Calculated properties

Co<sub>2</sub>YLaO<sub>6</sub> in P-3m1 was studied in SevenNet-l3i5 (machine-learned potential) (remark: not the ground state), where its unit cell volume (Z = 1) equals 135.5 Å³.